Pt4Ag2Se3S3 (space group P3m1, no. 156) by HSE06 hybrid DFT => cell volume V 240.5 Å³, number of atoms in the cell 12